Simulation summary

formula	symmetry	case	theory	remark	result
orthorhombic SnBa	Cmcm	(010) face, Ba termination above Sn	r2SCAN	-	surface energy 0.30 J/m2
Sc4Se3SCl4	Fmm2	+2% biaxial strain in the (001) plane, other dimensions held	rVV10	-	energy relative to the unstrained cell 7.613 meV/atom; mean in-plane stress, positive in tension 2.371 GPa
AuSn$_{4}$ (010) (Ccce) contact to SiB$_{3}$ (100) (Imma)	-	-	r2SCAN+rVV10 with HSE06 band edges	this method failed a lab check: a barrier's change between two metals on one substrate	electron barrier 0.65 eV; hole barrier 1.53 eV
triclinic GaSe$_{2}$	P$\bar{1}$	-	r2SCAN+rVV10	-	gap slope with pressure -35.5 meV/GPa; theoretical gap slope with log volume 0.86 eV; hydrostatic bulk modulus 24.3 GPa